Computed values

Cd2AsCl [R3m] | PET-OMAD-S (machine-learned potential) (remark: without LO-TO splitting) | top optical phonon 222 cm⁻¹
CrYF6 [No. 148] | PBE0 (remark: without LO-TO splitting) | top optical phonon 650 cm⁻¹
RaN2 [No. 15] | r2SCAN (remark: without LO-TO splitting) | top optical phonon 1538 cm⁻¹
ZrCa2Si4O12 [No. 11] | r2SCAN (remark: without LO-TO splitting) | top optical phonon 1136 cm⁻¹
alpha-SnO [No. 129], uniaxial strain ∥ [110]: -2% | r2SCAN+D3(BJ) (remark: without LO-TO splitting) | top optical phonon 515 cm⁻¹
MoCaN2 [No. 194] | SevenNet-0 (machine-learned potential) (remark: without LO-TO splitting) | top optical phonon 788 cm⁻¹
TiGe2O6 [No. 162], constrained to the TiSn2O6 lattice | LDA (remark: without LO-TO splitting) | top optical phonon 590 cm⁻¹
Bi2Mn2Ba [No. 139], pressure: 1 GPa | r2SCAN (remark: without LO-TO splitting) | top optical phonon 189 cm⁻¹